According to G₀W₀@HSE06, copper mercury oxide (CuHgO$_2$) (#12) (start: HSE06) has a band gap by G0W0 from HSE06 of 2.69 eV, a least direct gap within one spin by G0W0 from HSE06 of 2.72 eV, a splitting of the conduction edge between the spins by G0W0 from HSE06 of 0.00 eV and a splitting of the valence edge between the spins by G0W0 from HSE06 of 0.00 eV.
According to DD-RSH-CAM, Dy$_4$GaSbS$_9$ (#41) (at the r2SCAN geometry) (remark: 4f levels left out) has a computed band gap of 3.36 eV. In the lab, Dy4GaSbS9 (Aea2) shows a band gap of 2.58 eV (orthorhombic).
At the r2SCAN level, titanium vanadium boride (TiV$_2$B$_4$) (#71) (remark: metallic, and in good metals electrons carry most of the heat) shows an electronic thermal conductivity by Wiedemann Franz at 300 K of 66 W/(m K), a bulk over shear modulus of 1.10, a longitudinal sound speed of 10.8 km/s, a transverse sound speed of 6.94 km/s, a mean sound speed of 7.63 km/s, a Debye temperature of 1101 K and a minimum lattice thermal conductivity of 3.2 W/(m K).
At the r2SCAN and r2SCAN+rVV10 level, BaSrMgP2 (Cmc21) shows a refractive indices for light polarised (along a) of 2.689, a refractive indices for light polarised (along b) of 2.670 and a refractive indices for light polarised (along c) of 2.699.
At the LDA level, CsCl-type zinc(II) oxide shows a density of states within about 0.2 eV of the Fermi level of 0.255 states/eV per atom and a mean Fermi velocity of 1.513 10⁵ m/s.
According to r2SCAN, BaIr (P63/mmc) has an elastic constant (C11) of 78.2 GPa, an elastic constant (C12) of 40.8 GPa, an elastic constant (C13) of 35.5 GPa, an elastic constant (C33) of 245 GPa and an elastic constant (C44) of 9.9 GPa.
According to r2SCAN, lanthanum nickel platinum silicide (La$_2$NiPt$_4$Si$_3$) (#115) has a resistivity times mean free path along worst axis of 40.0 ×10⁻¹⁶ Ω m² and a spin polarisation of current of 8 %.
According to GW (G₀W₀@r2SCAN), scandium indium oxide (ScInO$_3$) (#62) has a computed least direct gap of 4.85 eV, a quasiparticle weight at valence top of 0.78, a quasiparticle weight at conduction bottom of 0.83, a computed band gap with spin-orbit coupling of 4.85 eV and a computed least direct gap with spin-orbit coupling of 4.85 eV.